Simulation summary

PBEsol gives HgZnO2 (space group P3m1) a cell volume V (4 atoms) of 56.68 Å³. r2SCAN predicts that Al3 N4 Sc1 (space group Cm) has a unit cell volume of 362.4 Å³ and a number of formula units Z of 4. r2SCAN predicts that Co15 Ni2 Sn1 (space group P4/nmm) has a unit-cell volume (36 atoms) of 406.1 Å³. PBE predicts that La2 Rh2 Yb1 (space group Cmmm) has a unit cell volume (10 atoms) of 270.2 Å³.